Calculated properties

* SrSi4O9 (C2): DFT-HSE06 computed Eg 6.57 eV
* VInO4 (I41/a, tetragonal), shear strain of +1.5% between the [100] and [001] directions: GLLB-SC computed Eg 3.34 eV
* Nb3W3Ga2 (R32), +0.5% biaxial strain in the (11-20) plane: DFT-r2SCAN computed Eg 0.00 eV
* VPbNa2Cl6 (R3, rhombohedral): DFT-HSE06 computed Eg 3.53 eV
* anatase TiO2: DD-r2SCANH computed Eg 3.94 eV; vs measured: band gap = 3.2 eV (anatase, bulk)
* CsK2NpO5 (Immm): DFT-HSE06 computed Eg 3.10 eV
* ordered PbCd0.5Zn0.5OS (P3m1, trigonal): HSEsol computed Eg 2.75 eV
* ordered Mg0.5Zn0.25Cd0.25Te0.125S0.125Se0.75 (Cm, monoclinic): PBEsol0 computed Eg 2.61 eV
* La2SbTe3 (P4/nmm, tetragonal): r2SCAN+rVV10 computed Eg 0.00 eV
* Cd3NpO6 (R-3): DFT-HSE06 computed Eg 3.73 eV
* chalcopyrite CdSiSb2: DFT-HSE06 computed Eg 0.94 eV
* C13H13NO4 (P-1, triclinic): DFT-HSE06 computed Eg 3.26 eV
* Zn5SSe2Te2 (I4mm): DFT-HSE06 computed Eg 0.00 eV
* PdCu2AgCl6 (R-3, rhombohedral): DFT-HSE06 computed Eg 0.00 eV
* C14H14N4O4Zn (Cc, monoclinic): DFT-HSE06 computed Eg 4.34 eV
* InNaGe (P4/nmm, tetragonal): DFT-HSE06 computed Eg 0.00 eV